We ran hybrid DFT (HSE06) on Nd5As4O12Cl3 (P2/c) (remark: 4f levels left out) and found that its computed minimum direct band gap is 5.07 eV.